r²SCAN+rVV10 run on ordered In0.8Ga0.2P (space group I-4), neutral P-on-In antisite defect (P_In), 30-atom supercell, referenced to the pure elements (remark: doubtful: it includes the strain energy of another functional's geometry) finished: formation energy = 2.84 eV
vdW-DF-cx run on AuBiMg2Pd4 (space group R-3m), neutral Mg-on-Bi antisite defect (Mg_Bi), 32-atom supercell, referenced to the pure elements (remark: doubtful: it includes the strain energy of another functional's geometry) finished: formation energy = -0.96 eV
r2SCAN meta-GGA run on PtY2 (space group Pnma), neutral Pt monovacancy (V_Pt), under platinum-rich conditions finished: formation energy = 3.91 eV
r2SCAN meta-GGA run on fresnoite (Ba2O8Si2Ti), neutral Si monovacancy (V_Si), under silicon-rich conditions finished: formation energy = 12.15 eV
HSE06 hybrid DFT run on LaSiZn3 (space group I4mm), neutral Zn-on-Si antisite defect (Zn_Si), 25-atom supercell, referenced to the pure elements (remark: doubtful: it includes the strain energy of another functional's geometry) finished: formation energy = 0.73 eV
PET-OMat-S (machine-learned potential) run on Ag2InZr (space group P4mm), neutral Zr-on-Ag antisite defect (Zr_Ag) (12-fold site), 32-atom supercell, referenced to the pure elements finished: formation energy = 0.07 eV
r2SCAN meta-GGA run on BeRu2Ta (space group Fm-3m), neutral Ta monovacancy (V_Ta), under tantalum-rich conditions finished: formation energy = 3.64 eV
r²SCAN+D3(BJ) run on As3Ga7Sb4 (space group Cm), neutral Sb-on-Ga antisite defect (Sb_Ga) (site 4 of 7), 42-atom supercell, referenced to the pure elements (remark: doubtful: it includes the strain energy of another functional's geometry) finished: formation energy = 1.80 eV
r²SCAN+rVV10 run on AgPo2Sc (space group P-3m1), neutral Ag monovacancy (V_Ag), under silver-rich conditions finished: formation energy = -0.45 eV
MS-PBEl run on Hf3In3Ti2 (space group P63/mcm), neutral Hf-on-Ti antisite defect (Hf_Ti), 32-atom supercell, referenced to the pure elements (remark: doubtful: it includes the strain energy of another functional's geometry) finished: formation energy = 0.14 eV
r2SCAN meta-GGA run on Ag7Cu (space group Cmmm), neutral Ag monovacancy (V_Ag) (next to 12 Ag), supercell size: 32 atoms, chemical potential limit: Ag-rich finished: formation energy = 0.81 eV
r2SCAN meta-GGA run on wurtz-stannite Ag2CdGeS4, neutral Ag monovacancy (V_Ag), under silver-rich conditions finished: formation energy = 0.89 eV
r²SCAN+U run on inverse spinel NiFe2O4 (space group Imma), neutral O vacancy, O-rich finished: formation energy = 4.14 eV
GGA-PBEsol run on MoPt2SiGe2 (space group Pmc21), neutral C interstitial, 24-atom cell, from the pure elements finished: formation energy = 2.29 eV
HSE06 hybrid DFT run on As3Ni4Y2Zn (space group P-4m2), neutral Ni monovacancy (V_Ni) (site 1 of 3), 30-atom supercell, referenced to the pure elements (remark: doubtful: it includes the strain energy of another functional's geometry) finished: formation energy = 0.82 eV
r2SCAN meta-GGA run on Zr2CoP (space group P21/m), neutral Co vacancy, Co-rich finished: formation energy = 1.05 eV